Computed values

Compound	Symmetry	Functional	Result	experiment
Ag2ScGaSe4	I-4	r2SCAN+rVV10 shifted to the HSE06 gap	index of refraction at 589 nm for light polarized perpendicular to the c-axis 2.83; RI at 589 nm (along c) 2.85	-
monoclinic Na₃PaCl₇	Cm	r2SCAN+rVV10 shifted to the HSE06 gap	refractive index at 589 nm in a direction 26° from the a axis 1.68; refractive index (589 nm, 50° from c) 1.70; RI at 589 nm (along b) 1.70	-
orthorhombic C₇H₃N₃O₄	Pbcn	r2SCAN+rVV10 shifted to the HSE06 gap	real part of the refractive index for E ∥ a at 589 nm 2.08; RI at 589 nm (along b) 2.23; RI at 589 nm (along c) 1.60	-
trigonal RbNaZn₂P₂	P-3m1	r2SCAN shifted to the HSE06 gap	index of refraction at 589 nm for light polarized perpendicular to the c-axis 3.31; RI at 589 nm (along c) 2.54	-
Sr5Al3F19	I4/m	r2SCAN shifted to the HSE06 gap	index of refraction at 589 nm for light polarized perpendicular to the c-axis 1.45; RI at 589 nm (along c) 1.46	-
orthorhombic Rb₂RuO₄	Pnma	r2SCAN shifted to the HSE06 gap	real part of the refractive index for E ∥ a at 589 nm 1.94; RI at 589 nm (along b) 1.92; RI at 589 nm (along c) 1.89	-
monoclinic LiCaMnCl₅	C2/c	r2SCAN+U+rVV10 shifted to the HSE06 gap	refractive index at 589 nm in a direction 19° from the a axis 1.61; RI at 589 nm (along b) 1.63; refractive index (589 nm, 11° from c) 1.64	-
orthorhombic GePTe	Pnna	r2SCAN+rVV10 shifted to the HSE06 gap	real part of the refractive index for E ∥ a at 589 nm 3.84; RI at 589 nm (along b) 3.87; RI at 589 nm (along c) 3.52	-
triclinic FeNbF₆	P-1	r2SCAN+U shifted to the HSE06 gap	real part of the refractive index for E ∥ a at 589 nm 1.60; refractive index n for 589 nm light polarised nearly perpendicular to (010) 1.62; refractive index (589 nm, 29° from c) 1.67	-
monoclinic Tl₅At₂F₃	C2/m	r2SCAN shifted to the HSE06 gap + SOC	refractive index (589 nm, 41° from c) 3.13; RI at 589 nm (along b) 3.40; refractive index at 589 nm in a direction 45° from the a axis 3.55	-
Ce2N2Se	P-3m1	r2SCAN shifted to the HSE06 gap	index of refraction at 589 nm for light polarized perpendicular to the c-axis 4.29; RI at 589 nm (along c) 4.37	-
Sr3SeS2	Immm	r2SCAN+rVV10 shifted to the HSE06 gap	real part of the refractive index for E ∥ a at 589 nm 2.20; RI at 589 nm (along b) 2.19; RI at 589 nm (along c) 2.20	-
orthorhombic Sc₂Se₃	Immm	r2SCAN shifted to the HSE06 gap	real part of the refractive index for E ∥ a at 589 nm 3.49; RI at 589 nm (along b) 3.16; RI at 589 nm (along c) 3.27	-
Cs5AgBi2	R-3m	r2SCAN+rVV10 shifted to the HSE06 gap	index of refraction at 589 nm for light polarized perpendicular to the c-axis 3.37; RI at 589 nm (along c) 4.81	-
triclinic C₁₂H₁₈Cd₃N₁₂O₂S₄	P-1	r2SCAN+rVV10 shifted to the HSE06 gap	index of refraction at 29° to the b-axis for a wavelength of 589 nm 1.76; refractive index (589 nm, 26° from c) 1.80; refractive index at 589 nm in a direction 31° from the a axis 1.98	-
monoclinic C₇H₆O₂S₅	P2₁	r2SCAN+rVV10 shifted to the HSE06 gap	refractive index (589 nm, 35° from c) 2.08; RI at 589 nm (along b) 2.15; refractive index at 589 nm in a direction 37° from the a axis 2.22	-
monoclinic Zn₃SnF₈	Cm	r2SCAN shifted to the HSE06 gap	refractive index (589 nm, 10° from c) 1.55; RI at 589 nm (along b) 1.57; refractive index at 589 nm in a direction 18° from the a axis 1.59	-
tetragonal SrInAlTe₄	P4/nbm	r2SCAN+rVV10 shifted to the HSE06 gap	index of refraction at 589 nm for light polarized perpendicular to the c-axis 3.12; RI at 589 nm (along c) 3.52	-
trigonal Fr₃K(SeO₃)₂	P-3m1	r2SCAN shifted to the HSE06 gap	index of refraction at 589 nm for light polarized perpendicular to the c-axis 1.75; RI at 589 nm (along c) 1.68	-
monoclinic Cs₃YNp₂Se₆	C2/m	r2SCAN+rVV10 shifted to the HSE06 gap	refractive index n for 589 nm light polarised normal to (001) 2.34; real part of the refractive index for E ∥ a at 589 nm 2.64; RI at 589 nm (along b) 2.86	-
CdBr2	P63mc	r2SCAN+rVV10 shifted to the HSE06 gap	index of refraction at 589 nm for light polarized perpendicular to the c-axis 2.06; RI at 589 nm (along c) 2.03	CdBr2 (R-3m): refractive index 1.866 (at 589 nm, least principal value)
ZrTiNi2Sn2	Pm	r2SCAN shifted to the HSE06 gap	refractive index (589 nm, 38° from c) 4.51; refractive index at 589 nm in a direction 18° from the a axis 4.67; RI at 589 nm (along b) 4.71	-
tetragonal Ag₂MnSiS₄	I-42m	r2SCAN shifted to the HSE06 gap	index of refraction at 589 nm for light polarized perpendicular to the c-axis 2.49; RI at 589 nm (along c) 2.55	-
monoclinic CaCd₂Br₆	C2/m	r2SCAN+rVV10 shifted to the HSE06 gap	refractive index (589 nm, 34° from c) 1.94; refractive index at 589 nm in a direction 45° from the a axis 1.97; RI at 589 nm (along b) 1.98	-